DFT results

## KAl9O14 [P21/c]
r²SCAN results
unit cell volume: 518.9 Å³
number of formula units Z: 2

## cubic LiAg2AlF6 [Fm-3m, cubic]
HSE results
unit cell volume (40 atoms): 458.1 Å³
volume per atom: 11.45 Å³

## rhombohedral ZnPdO3 [R3c, rhombohedral]
r²SCAN+rVV10 results
unit cell volume (hexagonal axes): 309.9 Å³
number of formula units Z: 6

## Hf2Zr5CN6 [Cm]
PET-OMat-S (machine-learned potential) results
unit cell volume: 340.0 Å³
number of atoms in the cell: 28

## hexagonal boron nitride [P-6m2, hexagonal]
r²SCAN+rVV10 results
unit cell volume (4 atoms): 34.97 Å³

## trigonal Ba2Rh4InSn [P-3m1, trigonal]
r²SCAN results
unit cell volume (8 atoms): 204.6 Å³

## rhombohedral Ge4CuSSe4 [R3m, rhombohedral]
MACE-MPA-0 (machine-learned potential) results
unit cell volume (hexagonal axes): 698.4 Å³
number of atoms in the cell: 30

## tetragonal AuAlTiSe4 [I-4, tetragonal]
SevenNet-l3i5+D3(BJ) (machine-learned potential) results
unit cell volume (Z = 2): 339.2 Å³

## triclinic C8H9N3O2Se2 [P-1, triclinic]
r²SCAN+D3(BJ) results
unit cell volume (48 atoms): 510.1 Å³
volume per atom: 10.63 Å³

## hexagonal BaGeP [P-6m2, hexagonal]
PBEsol+D3(BJ) results
unit cell volume (3 atoms): 74.78 Å³

## tetragonal CdHgSe2 [P-4m2, tetragonal]
Stillinger-Weber (force field) results
unit cell volume: 111.7 Å³
number of formula units Z: 1

## tetragonal GaAl3Sb4 [P-4m2, tetragonal]
LDA results
unit cell volume: 228.4 Å³
number of formula units Z: 1

## cubic TmCu4Au [F-43m, cubic]
r²SCAN results
unit cell volume (Z = 4): 344.4 Å³
volume per atom: 14.35 Å³

## Co3NiCu2 [P4mm]
EAM (force field) results
unit cell volume (6 atoms): 68.07 Å³

## rhombohedral trizinc tellurate [R3, rhombohedral]
GGA-PBEsol results
unit cell volume (hexagonal axes): 322.3 Å³
number of formula units Z: 3

## Cd4Hg2STe5 [P3m1]
TM results
unit cell volume: 395.4 Å³
number of formula units Z: 1

## monoclinic PbMgI4 [C2/m, monoclinic]
r²SCAN+rVV10 results
unit cell volume (12 atoms): 464.5 Å³
volume per atom: 38.71 Å³

## hexagonal nickel monoaluminide [P6_3/mmc, hexagonal]
HSE results
unit cell volume (Z = 2): 54.84 Å³
volume per atom: 13.71 Å³

## Ag [Im-3m]
GGA-PBE results
unit cell volume: 35.83 Å³
number of atoms in the cell: 2

## orthorhombic SnPbSe2 [Pmc2_1, orthorhombic]
rev-vdW-DF2 results
unit cell volume (Z = 2): 224.1 Å³

## hexagonal Ni3ZnSi2 [P6/mmm, hexagonal]
r²SCAN results
unit cell volume (6 atoms): 77.14 Å³
volume per atom: 12.86 Å³

## TiCu2Ga [Fm-3m]
PET-OMAD-S (machine-learned potential) results
unit cell volume (16 atoms): 209.5 Å³

## hexagonal Zr3Rh2Ga4 [P-6, hexagonal]
r²SCAN results
unit cell volume (Z = 1): 154.6 Å³

## orthorhombic Hf3GeO8 [Cmmm, orthorhombic]
r²SCAN results
unit cell volume (Z = 2): 246.3 Å³